Calculated properties

With r²SCAN+D3(BJ), we obtain for CB4Cl6O in R3m, no. 160 a volume of the conventional unit cell (hexagonal axes) of 767.3 Å³ and a number of atoms in the cell of 36.
With PET-OMAD-S (machine-learned potential), we obtain for K2Zn3P2I2 in Ima2, no. 46 (remark: doubtful) a unit cell volume of 1009 Å³ and a number of atoms in the cell of 36.